Calculated properties

[r²SCAN] eta2-CuAl in C2/m: ω_max = 401 cm⁻¹, mean vibrational frequency = 213 cm⁻¹, Debye temperature from the first moment of the phonon density of states = 409 K, widest phononic band gap = 32 cm⁻¹, energy of zero-point lattice vibrations = 39.6 meV/atom, cV(298 K) = 0.500 J/g·K
[r2SCAN+rVV10] BTe in R3̄m, No. 166: ω_max = 1000 cm⁻¹, mean vibrational frequency = 352 cm⁻¹, Debye temperature from the first moment of the phonon density of states = 675 K, widest phononic band gap = 354 cm⁻¹, energy of zero-point lattice vibrations = 65.4 meV/atom, cV(298 K) = 0.275 J/g·K